Ba4AlNbO8 in No. 65 by r²SCAN -> field gradient Vzz (Al) -2.97 ×10²¹ V/m², field gradient's asymmetry (Al) 0.01, quadrupole coupling size (Al) 10.5 MHz, highest NQR line (Al) 3.16 MHz, field gradient Vzz (Nb) -1.03 ×10²¹ V/m², field gradient's asymmetry (Nb) 0.05
InGaZnO4 in P2/m, Si on Ga's site next to a vacancy of Zn, an ordered alloy by HSE06 -> metastable transition level above valence band (+1/0) 0.92 eV, metastable transition level below conduction band (+1/0) 2.06 eV, metastable transition level above valence band (0/-1) 0.90 eV, metastable transition level below conduction band (0/-1) 2.08 eV
TaNbRu2Sb2 in No. 6 by r²SCAN -> electrons per atom (filled shells, Ta 5d) 3.8, band centre from the valence band top (filled shells, Ta 5d) -2.15 eV, electrons per atom (filled shells, Nb 4d) 4.1, band centre from the valence band top (filled shells, Nb 4d) -2.08 eV, electrons per atom (filled shells, Ru 4d) 7.5, band centre from the valence band top (filled shells, Ru 4d) -2.43 eV
Cd2MnPuO6 in No. 148 by r2SCAN+U -> mean Bader charge (Cd) 1.29 e, mean Bader charge (Mn) 2.03 e, mean Bader charge (Pu) 2.46 e, mean Bader charge (O) -1.18 e
Na2SrUTe4 in No. 119 by r2SCAN+rVV10 -> sizes of spin moments (with spin-orbit coupling, U) 2.08 μB
BiCrO4Cl in No. 12 by r²SCAN (remark: elastically unstable) -> elastic constant (C44) 5.8 GPa, elastic constant (C55) 27.0 GPa, elastic constant (C66) 0.8 GPa, elastic constant (C15) 7.1 GPa, elastic constant (C25) -2.9 GPa, elastic constant (C35) 6.4 GPa
Bi2Te in No. 164 by r2SCAN+rVV10 -> transmittance of daylight through a film 10 nm thick 8 %, plasmonic quality −ε1/ε2 at 633 nm 0.00, reflectance at 633 nm 67 %, contrast of the reflectance between polarisations at 633 nm 1 points, mean ε2 of the transitions between bands from 800 to 2500 nm 39.0, mean absorption of a small sphere in water from 700 to 1350 nm 2.4 μm² per μm³
non-crystalline La2O3, Ti_La, averaged over sites, E_F = E_VBM, μ_Ti from ω-Ti and μ_La from dhcp La by r²SCAN (remark: the same calculation in HSE06 failed its lab check; a learned potential made the glass) -> formation energy (charge +1) -1.60 eV, formation energy (charge 0) 1.48 eV, formation energy (charge -1) 4.75 eV
Cs2Hg2SnCl4 in No. 139 by r2SCAN+rVV10 -> interband ε2 (3 eV) 1.5, interband ε2 (5 eV) 3.2
CSe in No. 198 by rev-vdW-DF2 -> elastic constant C11 -0.03 GPa, elastic constant C12 3.60 GPa, elastic constant C44 4.03 GPa
C7H10N2O2 in No. 2 by r2SCAN+rVV10 -> mean Bader basin volume (C) 8.6 Å³, mean Bader basin volume (H) 6.0 Å³, mean Bader basin volume (O) 15.7 Å³, mean Bader basin volume (N) 16.3 Å³
C14H23NOSi in No. 2 by r2SCAN+rVV10 -> electrons per atom (filled shells, N 2p) 3.5, band centre from the valence band top (filled shells, N 2p) -2.67 eV, electrons per atom (filled shells, H 1s) 0.7, band centre from the valence band top (filled shells, H 1s) -4.56 eV, electrons per atom (filled shells, Si 3p) 1.6, band centre from the valence band top (filled shells, Si 3p) -4.27 eV
LiNbO2 in P63/mmc, N on O's site, in the growth that favours it most by r2SCAN with HSE06 band edges (remark: further charges may be stable) -> formation energy with Fermi level in mid gap -0.06 eV
LaPd4Ga2Al in No. 166 by r²SCAN -> width of hyperbolic range 0.00 eV, mean interband ε2 from 800 to 2500 nm 35
NaTl3In2Br6 in No. 12 by r2SCAN+rVV10 -> energy above hull 47 meV/atom, cohesive energy 2.84 eV/atom, density 5.53 g/cm³, formation energy with spin-orbit coupling -0.932 eV/atom
L12 Ni3Pd by GGA-PBEsol -> density of states within about 0.2 eV of the Fermi level 1.650 states/eV per atom, spin polarisation near the Fermi level -80.12 %, largest spin moment on one atom 0.703 μB